## CaPb3Br8 in R-3m
r²SCAN+rVV10 results
energy of formation: -1.3 eV per atom